Calculated properties

Within r2SCAN meta-GGA, Mn$_{2}$CoSb (Cmcm) is found to have a density of 7.63 g/cm³, a cohesive energy of 3.49 eV/atom and a states at Fermi level of 0.54 per eV per atom.
Hf$_{3}$VN$_{4}$ (P4/mmm) was studied in DFT-LDA, where its net moment equals 0.02 μB per atom.